FeAuO3 (space group C2/m)
functional: DFT-r2SCAN
mean atomic spin moment of iron including its induced spin density: 4.83 Bohr magnetons

K3ZnNi2F9 (space group P4/mmm)
functional: r2SCAN+U
mean atomic spin moment of nickel including its induced spin density: 2 Bohr magnetons

melilite-type Sr2MnSi2O7
functional: r2SCAN+U
mean atomic spin moment of manganese including its induced spin density: 5 Bohr magnetons

LaGdS3 (space group Pnma)
functional: DFT-r2SCAN
mean atomic spin moment of gadolinium including its induced spin density: 7 Bohr magnetons